Computed values

* Hf<sub>2</sub>MoB<sub>2</sub> (hafnium molybdenum boride) (space group Cmmm): PBEsol logarithmic mean energy of the phonons that couple 21.4 meV, London penetration depth without defects 40 nm, coherence length without defects 1103 nm, product of λ and the phonons' mean square energy 375 meV²
* TbSc<sub>4</sub>S<sub>5</sub> (terbium scandium sulfide) (space group I4/m): PBEsol logarithmic mean energy of the phonons that couple 16.2 meV, London penetration depth without defects 42 nm, coherence length without defects 83 nm, spread of the superconducting gap over the Fermi surface 55 %, product of λ and the phonons' mean square energy 301 meV²